[r2SCAN+rVV10] amorphous Si31.6Li3.5O64.9 (remark: a learned potential made the glass; this method failed its lab check; its conductivities tend to be low): thermal conductivity at 600 K from Allen-Feldman theory = 1.20 W/(m·K)
[r2SCAN+rVV10] amorphous Ge24.2La1.7Te7.7O66.4 (remark: a learned potential made the glass; this method failed its lab check; its conductivities tend to be low): thermal conductivity at 600 K from Allen-Feldman theory = 0.620 W/(m·K)
[r2SCAN+rVV10] amorphous Zr16Bi8W8O68 (remark: a learned potential made the glass; this method failed its lab check; its conductivities tend to be low): thermal conductivity at 100 K from Allen-Feldman theory = 0.331 W/(m·K), thermal conductivity at 150 K from Allen-Feldman theory = 0.451 W/(m·K), thermal conductivity at 200 K from Allen-Feldman theory = 0.540 W/(m·K), thermal conductivity at 250 K from Allen-Feldman theory = 0.604 W/(m·K), thermal conductivity at 400 K from Allen-Feldman theory = 0.711 W/(m·K), thermal conductivity at 500 K from Allen-Feldman theory = 0.745 W/(m·K)
[r2SCAN+rVV10] amorphous Si93Ti7 oxide (remark: a learned potential made the glass; the cells have voids; this method failed its lab check; its conductivities tend to be low): thermal conductivity at 100 K from Allen-Feldman theory = 0.467 W/(m·K), thermal conductivity at 150 K from Allen-Feldman theory = 0.644 W/(m·K), thermal conductivity at 200 K from Allen-Feldman theory = 0.767 W/(m·K), thermal conductivity at 250 K from Allen-Feldman theory = 0.855 W/(m·K), thermal conductivity at 400 K from Allen-Feldman theory = 1.01 W/(m·K), thermal conductivity at 500 K from Allen-Feldman theory = 1.07 W/(m·K)
[r2SCAN+rVV10] amorphous Hf54Si27Zr19 oxide (remark: a learned potential made the glass; this method failed its lab check; its conductivities tend to be low): thermal conductivity at 600 K from Allen-Feldman theory = 0.848 W/(m·K)
[r2SCAN+rVV10] amorphous Ba45Zn32Si23 oxide (remark: a learned potential made the glass; this method failed its lab check; its conductivities tend to be low): thermal conductivity at 600 K from Allen-Feldman theory = 0.496 W/(m·K)
[r2SCAN+rVV10] amorphous Ti20.2Nb7.5La3.3Zr1.6O67.4 (remark: a learned potential made the glass; this method failed its lab check; its conductivities tend to be low): thermal conductivity at 600 K from Allen-Feldman theory = 1.18 W/(m·K)
[r2SCAN+rVV10] amorphous Pb6.8O63.3Bi3.5Al3.3Si23.2 (remark: a learned potential made the glass; this method failed its lab check; its conductivities tend to be low): thermal conductivity at 600 K from Allen-Feldman theory = 0.740 W/(m·K)
[r2SCAN+rVV10] amorphous Al23.3Sr8.8Hf8O59.8 (remark: a learned potential made the glass; this method failed its lab check; its conductivities tend to be low): thermal conductivity at 100 K from Allen-Feldman theory = 0.389 W/(m·K), thermal conductivity at 150 K from Allen-Feldman theory = 0.547 W/(m·K), thermal conductivity at 200 K from Allen-Feldman theory = 0.662 W/(m·K), thermal conductivity at 250 K from Allen-Feldman theory = 0.747 W/(m·K), thermal conductivity at 400 K from Allen-Feldman theory = 0.888 W/(m·K), thermal conductivity at 500 K from Allen-Feldman theory = 0.935 W/(m·K)